DFT results

According to WC, Cs2KRhCl6 (Fm-3m) has a cell volume V (Z = 4) of 1162 Å³ and a volume per atom of 29.05 Å³.
According to r2SCAN, SrFeO3 (P63/mmc) has a cell volume V (30 atoms) of 343.5 Å³.
At the PBEsol level, Li2FeSe3 (Cm) shows a cell volume V of 511.4 Å³ and a number of formula units Z of 4.
At the vdW-DF3-opt1 level, Zr2N2O (I4/mmm) shows a cell volume V of 176.7 Å³, a number of formula units Z of 2 and a volume per atom of 17.67 Å³.
According to HISS, Rb2Ge2SbBi (Cm) has a cell volume V of 417.1 Å³, a number of atoms in the cell of 12 and a volume per atom of 34.76 Å³.
At the r²SCAN+rVV10 level, K2AuAlCl6 (C2) shows a cell volume V of 601.0 Å³ and a number of formula units Z of 2.
According to r2SCAN, ZrTaSiSn (P3m1) has a cell volume V (Z = 4) of 328.4 Å³.
According to r²SCAN+rVV10, Cs5RbPtTe2 (Pnma) has a cell volume V (36 atoms) of 1635 Å³.
According to r²SCAN+U, Cr3SnO6 (R-3) has a cell volume V (hexagonal axes, Z = 6) of 728.4 Å³.
At the r²SCAN+rVV10 level, BaMg2BiSb (P3m1) shows a cell volume V of 164.8 Å³ and a number of atoms in the cell of 5.
At the SCAN level, AgRhS2 (R3m) shows a cell volume V (hexagonal axes) of 216.3 Å³ and a number of formula units Z of 3.
According to BLYP+D3(BJ), α-MgCl2 (R-3m) has a cell volume V (hexagonal axes, 9 atoms) of 194.9 Å³.